* SnPdSm (Pnma, orthorhombic): r2SCAN, harmonic vibrational entropy at 298 K by r2SCAN 130.5 J/(mol K), lowest phonon among the waves that double the cell (negative if imaginary) by r2SCAN 42 cm⁻¹, highest phonon at Γ without the LO shift by r2SCAN 187 cm⁻¹, mean phonon frequency by r2SCAN 108 cm⁻¹, zero-point energy by r2SCAN 20.1 meV per atom, most imaginary phonon (negative, or 0 if there is none) by r2SCAN 0 cm⁻¹